* Sr2Mn(BO3)2 (C2/m), at 600 K: r2SCAN+U force from third-order IFCs as % of that from second-order IFCs at classical thermal displacements 20, four-phonon percentage of the total scattering rate of heat-carrying phonons 18, percentage contribution of tunneling to thermal conductivity 29
* MnAlSi (I4mm), double counting: fixed, bands: r2scan, kelvin: 600: r2SCAN+DMFT at 600 K with a fixed double counting, paramagnetic band gap of the paramagnetic state from DMFT 0.0 eV, largest persistent on-site moment along one axis in the paramagnetic DMFT solution 0.52 Bohr magnetons, maximum DMFT instantaneous local moment √⟨m_z²⟩ 1.78 Bohr magnetons